First-principles data

KIBr2Cl2 (space group I-42m)
functional: r2SCAN+rVV10
magnetic moment: 0.00 μB/formula unit

Cr2Nb2C3 (space group I4/mmm)
functional: r2SCAN
remark: another spin order may be lower
magnetic moment: 3.21 μB/formula unit

Co2Fe5Ni5 (space group C2/m)
functional: PBEsol
remark: another spin order may be lower
magnetic moment: 19.21 μB/formula unit

MoFeCuIn (space group P4mm)
functional: PBEsol
remark: another spin order may be lower
magnetic moment: 2.13 μB/formula unit